{"compound": "NiPt", "space_group": "#166", "method": "revPBE", "net magnetic moment [μB/formula unit]": 1.08}
{"compound": "Ba3Ni2Ge2H3F", "space_group": "#44", "method": "DFT (r2SCAN)", "net magnetic moment [μB/formula unit]": 0.00}
{"compound": "SrY2O4", "space_group": "Pnma", "method": "DFT (r2SCAN)", "net magnetic moment [μB/formula unit]": 0.00}
{"compound": "CsY2CuS4", "space_group": "#63", "method": "DFT (r2SCAN)", "net magnetic moment [μB/formula unit]": 0.00}